| Compound | Space group | Functional | Remark | Energy of mixing ΔE_mix (reference states: Bi₄Se₅Te and Bi₄S₅Te, both in space group C2/m) [meV atom⁻¹] |
|---|---|---|---|---|
| ordered Bi₂Se₀.₅S₂Te₀.₅ | Cm | DFT (PBE) | doubtful: it includes the strain energy of another functional's geometry | 1.790 |